1. SnAg2ZnS4 [I222]: AM05 unit-cell volume (Z = 2) 349.3 Å³
2. Sc5As3 [Pnma]: r2SCAN+rVV10 volume of the conventional unit cell 627.8 Å³, number of formula units Z 4
3. DyK5O4 [Pmmn]: HSE06 hybrid DFT cell volume V 445.6 Å³, number of formula units Z 2
4. Ca2RbCsSb2 [P4mm]: BLYP unit cell volume 270.8 Å³, number of formula units Z 1
5. In3Cu [Pm-3m]: DFT (PBEsol) unit cell volume 84.85 Å³, number of formula units Z 1
6. AlBN2 [P-4m2]: DFT (PBE) cell volume 32.76 Å³, number of atoms in the cell 4
7. Ge4Si [Imma]: Tersoff (force field) volume of the conventional unit cell 441.4 Å³, number of formula units Z 4
8. Ho3AsSeS [C2/m]: r2SCAN+rVV10 cell volume V 536.2 Å³, number of atoms in the cell 24
9. KCoAu3C6N6 [C2]: r2SCAN meta-GGA volume of the conventional unit cell 607.9 Å³, number of atoms in the cell 34
10. AsTe2I [Pmma]: PET-MAD-S 1.6 (machine-learned potential) volume of the unit cell (8 atoms) 268.8 Å³
11. B4P3Sb [Amm2]: GFN1-xTB (tight binding) unit cell volume (16 atoms) 209.6 Å³, volume per atom 13.10 Å³
12. TaZrN [P4/nmm]: r2SCAN meta-GGA conventional cell volume (Z = 4) 170.5 Å³
13. PtYP [P-6m2]: HSE06 hybrid DFT unit cell volume (3 atoms) 56.35 Å³
14. CuInSnS4 [Imma]: r2SCAN meta-GGA unit cell volume (28 atoms) 581.8 Å³
15. Pt2SnS4Se2 [P3m1]: r2SCAN+D3(BJ) cell volume V (Z = 1) 188.2 Å³, volume per atom 20.91 Å³
16. SrCu2Te2 [Fmmm]: HSE06 hybrid DFT unit-cell volume 494.7 Å³, number of formula units Z 4